First-principles data

Formula	Symmetry	Theory	Result
CrLiCs2H6	P-3m1	r2SCAN meta-GGA	Weiss temperature -2.8 K
ordered Sb2Te0.75S2.25	Pm	PET-OMat-S+D3(BJ) (machine-learned potential)	formation enthalpy -0.29 eV/atom